First-principles data

Within r2SCAN+rVV10, rhombohedral LaSb₅O₁₂(101̄4) on orthorhombic germanium monosulfide (001) is found to have a closest atomic contact across the interface of 1.78 angstrom. Within DFT-r2SCAN, PtCu₂Zn₃ [P3̄m1] is found to have a total DOS at the Fermi energy calculated with SOC of 0.28 per eV per atom and an atomisation energy per atom including spin-orbit effects of 3.17 eV/atom. Within r2SCAN+rVV10 with HSE06 band edges, Li replacing Hg in HgCd₂Se₂S [Cmc2₁] (at the chemical potential limit most favorable to the defect) is found to have a formation energy with the Fermi level at midgap of 0.32 eV. Cs4AuCuAs2 [C2/m] (at 6 GPa) was studied in DFT-PBEsol, where its volume equals 27.8 Å^3/atom.